- AgTeBr4 (Cccm): r2SCAN+rVV10 cell volume 733.4 Å³, number of formula units Z 4, volume per atom 30.56 Å³
- BiPd2Sb (P-6m2): r2SCAN+rVV10 cell volume 85.36 Å³, number of atoms in the cell 4
- FeLuB4 (Pbam): r2SCAN meta-GGA unit-cell volume (Z = 4) 218.9 Å³
- Sr4SbNbS8 (C2/m): PET-OMat-S (machine-learned potential) conventional cell volume 745.7 Å³, number of formula units Z 2, volume per atom 26.63 Å³
- SrSnO (P21/m): r2SCAN meta-GGA volume of the unit cell (72 atoms) 1730 Å³
- Ni4GeAs (Pmn2_1): r2SCAN meta-GGA conventional cell volume 145.4 Å³, number of formula units Z 2, volume per atom 12.12 Å³
- V6ON5 (I4/mmm): DFT (PBEsol) unit cell volume 236.6 Å³, number of atoms in the cell 24
- SrB4O7 (Pmn2_1): RPBE cell volume (Z = 2) 213.4 Å³, volume per atom 8.890 Å³
- Cu7Ge (Fm-3m): rSCAN cell volume V (Z = 4) 380.8 Å³
- Sn3Na2O7 (P-1): r2SCAN meta-GGA unit-cell volume (24 atoms) 338.6 Å³, volume per atom 14.11 Å³
- La2Co2AlSi (P4mm): N12 cell volume V (Z = 1) 118.7 Å³
- Sn3Si5 (R3m): HSE06 hybrid DFT volume of the conventional unit cell (hexagonal axes) 606.5 Å³, number of formula units Z 3
- CoNiSi2 (P21): DFT (PBE) unit cell volume (8 atoms) 89.18 Å³
- InPb4Te5 (I4/mmm): r2SCAN+rVV10 unit cell volume 667.6 Å³, number of formula units Z 2
- BiTe (Fm-3m): AM05 unit cell volume 262.7 Å³, number of formula units Z 4, volume per atom 32.84 Å³
- Hg2Cs4PAs (P-6m2): r2SCAN meta-GGA unit cell volume 317.0 Å³, number of formula units Z 1
- Sb2GaAs3 (P3m1): DFT (PBEsol) unit-cell volume 351.8 Å³, number of formula units Z 2
- beta-Si3N4: DFT-LDA volume of the conventional unit cell (Z = 2) 143.3 Å³
- MoSi7C8 (P3m1): GFN1-xTB (tight binding) unit cell volume (16 atoms) 186.0 Å³
- PtSe2 (C2/m): r2SCAN+D3(BJ) cell volume V 261.7 Å³, number of formula units Z 4
- AlCuNiTi (F-43m): EAM (force field) cell volume V (Z = 4) 226.6 Å³
- SnSSe (C2/m): PBE+D3(BJ) unit cell volume 579.1 Å³, number of atoms in the cell 24, volume per atom 24.13 Å³
- AlTi4CN2 (P-6m2): r2SCAN meta-GGA volume of the unit cell 92.65 Å³, number of formula units Z 1
- cubic perovskite CaCsF3: PET-OMat-S (machine-learned potential) cell volume V (Z = 1) 96.19 Å³